Computed values

In2CrSbO8 [Cmmm]
functional: r2SCAN+U and HSE06
ω_LO,max: 835 cm⁻¹

LiPoO2Br [P21/m], (010) surface, 8.2 Å film
functional: PET-MAD-S 1.6 (machine-learned potential)
surface energy σ: 0.43 J/m²

ordered Mg0.5Cd0.5Te [Pmn21], Al atom occupying a Mg lattice site (Al_Mg), in the growth regime where the defect forms most readily
functional: r2SCAN+rVV10 with HSE06 band edges
energy of defect formation with the Fermi level at the gap centre: 0.11 eV

NaBiSi2O6 [C2/c]
functional: r2SCAN
O 2p electron count per atom (filled states): 5.1
centre of gravity of the occupied O 2p states with respect to the top of the valence band: -2.84 eV

Cu5Al4 [I4/mmm]
functional: r2SCAN
average DOS within approximately ±0.4 eV of the Fermi level: 0.284 states/eV per atom

BiGa2S4 [P4/nnc], at 300 K
functional: r2SCAN
median phonon group velocity (heat-carrying modes, κ_max direction): 2.5 km/s
median τ_ph (heat carriers, highest-κ direction): 18 ps

ordered Ta0.25Nb0.75Mo [Pmmm], uniaxial strain ε = +0.8% along [010]
functional: PET-OMat-S (machine-learned potential)
average volume per atom: 16.9 Å3/atom

C14H12BrNO [P-1]
functional: r2SCAN+rVV10
density-of-states mass of conduction electrons: 6.1 m0
CB effective density of states at 300 K: 3.8e+20 cm⁻³
energy separation to the next conduction band: 0.00 eV
hole mass: 20 m0
valence-band density-of-states effective mass: 12 m0
effective density of states in the valence band at 300 K: 1.1e+21 cm⁻³

Tb5Si3C [P63/mcm]
functional: r2SCAN
L*: 74
redness (a*): -5
CIE b*: 3
C*_ab: 6

MgAl2Cl8 [C2/c], electrons
functional: HSE06 + spin-orbit coupling
peak τ-scaled power factor σS²/τ at 300 K: 2.8 ×10¹⁰ W/(m K² s)
peak τ-scaled power factor σS²/τ at 600 K: 7.7 ×10¹⁰ W/(m K² s)
peak τ-scaled power factor σS²/τ at 900 K: 13 ×10¹⁰ W/(m K² s)

hexagonal La2O3 [P-3m1], vacant La site next to a Si atom occupying a La lattice site (Va_La–Si_La)
functional: PBE0
remark: the host may rearrange around Si_La–v_La(-4); Si_La–v_La(-4) may not be converged; Si_La–v_La can rearrange into a lower defect
trap level E_t − E_v (2-/4-): 5.27 eV

Tl4Al3Si3O12F [P-43n], temperature: 300
functional: HSE06
κ_L,c (300 K, BTE, HSE06): 1.58 W m⁻¹ K⁻¹

RbNa2Ge2Br7 [Imm2]
functional: r2SCAN+rVV10 shifted to the HSE06 gap
n(0): 2.23
ion-clamped dielectric constant: 4.97
refractive index at 589 nm: 2.52
birefringence in the long-wavelength limit: 0.342
birefringence at 589 nm: 0.615
optical absorption edge at 1 μm⁻¹ (direct transitions only): 1.89 eV

Pd3Cu [Pm-3m]
functional: r2SCAN
highest lattice vibrational frequency: 260 cm⁻¹
phonon band centre: 149 cm⁻¹
Debye characteristic temperature from the first moment of the phonon spectrum: 287 K
largest frequency gap in the phonon band structure: 0 cm⁻¹
ZPVE: 27.8 meV atom⁻¹
c_v at 298 K: 0.249 J/g·K

RbHgTaBr6 [P-31c]
functional: r2SCAN+rVV10
Rb 4p electron count per atom (filled states): 6.0
centre of gravity of the occupied Rb 4p states with respect to the top of the valence band: -10.90 eV
Hg 5d electron count per atom (filled states): 10
centre of gravity of the occupied Hg 5d states with respect to the top of the valence band: -4.59 eV
Ta 5d electron count per atom (filled states): 3.4
Br 4p electron count per atom (filled states): 5.3

ZrRuTe [F-43m]
functional: r2SCAN
a-axis length: 6.292 Å
crystallographic density D_x: 8.530 g/cm³
mean NN distance: 2.724 Å

ordered Mg0.75Cd0.25O [Imm2], with the lattice vectors of Mg3ZnO4
functional: HSE06+BSE
exciton binding energy (lowest direct state): 0.524 eV
BSE refractive index at 589 nm: 1.869

Mg3Au4Ga4 [Immm]
functional: r2SCAN
average partial charge on magnesium by Bader partitioning: 1.60 e
average partial charge on gold by Bader partitioning: -1.58 e
average partial charge on gallium by Bader partitioning: 0.38 e

ZnSe0.745S0.255 [F-43m], random solid solution
functional: r2SCAN
avg. NN spacing (Zn–Se): 2.45 Å
avg. NN spacing (Zn–S): 2.35 Å

Hf2IrPdSi2 [P21/m]
functional: r2SCAN
crystallographic density D_x: 12.43 g/cm³
mean NN distance: 2.542 Å

HMnCl3 [P-1], two-dimensional crystal, N = 2 layers
functional: r2SCAN+rVV10
remark: not the ground state
surface ionization potential (IP): 6.53 eV

Ca3AlN3 [P21/c], Li on Ca's site, site 4e at 0.35 0.72 0.8
functional: HSE06
remark: further charges may be stable
trap level E_t − E_v (+/0): 0.07 eV
donor ionization energy (+/0): 3.57 eV
acceptor ionization energy (0/-): 0.51 eV
trap depth E_c − E_t (0/-): 3.13 eV

TiSn7O16 [C2]
functional: HSE06
crystallographic density D_x: 6.759 g/cm³
mean NN distance: 2.005 Å
a-axis length: 9.413 Å
b lattice parameter: 11.43 Å
c-axis lattice parameter: 6.991 Å
conventional unit cell angle β: 132.1 °

Mg14NiCoO16 [Pmmm]
functional: r2SCAN+U
vibrational free energy at 50 K: 73 meV atom⁻¹
vibrational free energy at 100 K: 72 meV atom⁻¹
vibrational free energy at 200 K: 68 meV atom⁻¹
vibrational free energy at 298 K: 56 meV atom⁻¹
vibrational free energy at 600 K: -13 meV atom⁻¹
vibrational free energy at 1000 K: -160 meV atom⁻¹

HfTiWAl2Ga [P2/m], m/n superlattice, m = 2, n = 2
functional: r2SCAN
average DOS within approximately ±0.4 eV of the Fermi level: 0.586 states/eV per atom

Tl2Ba(SeO3)2 [R-3m]
functional: r2SCAN+rVV10
convex hull distance ΔE_hull: 117 meV atom⁻¹
atomisation energy per atom: 4.03 eV/atom
crystallographic density D_x: 4.48 g/cm³
formation energy E_f calculated with spin–orbit coupling (SOC): -1.324 eV/atom

Sr2ZnBiSb [Cmc21]
functional: r2SCAN+rVV10
m_h* (∥ a): 0.34 m0
c-axis hole effective mass: 0.45 m0
hole eff. mass (b direction): 0.51 m0

Li2SOH2 [Pmn21]
functional: HSE06
crystallographic density D_x: 1.600 g/cm³
mean NN distance: 1.433 Å
a-axis length: 5.507 Å
b lattice parameter: 4.703 Å
c-axis lattice parameter: 5.125 Å
avg. NN distance (O): 0.968 Å

Ag8ZnAl4 [C2/m]
functional: r2SCAN
Ag 4d electron count per atom (filled states): 9.8
centre of gravity of the occupied Ag 4d states with respect to the Fermi energy: -5.62 eV
Zn 3d electron count per atom (filled states): 10
centre of gravity of the occupied Zn 3d states with respect to the Fermi energy: -7.95 eV
Al 3p electron count per atom (filled states): 2.7
centre of gravity of the occupied Al 3p states with respect to the Fermi energy: -3.76 eV

Ag2WS4 [P-42m]
functional: HSE06
calculated bandgap: 1.85 eV

NbSn3 [Imm2]
functional: r2SCAN
mean imaginary part of the interband dielectric function from 800 to 2500 nm: 18

PbTe [P63/mmc], -2.4% isotropic strain within the (11-20) plane
functional: revTPSS
ΔE vs. the undeformed cell: 6.497 meV atom⁻¹
average in-plane stress (tensile positive): -1.030 GPa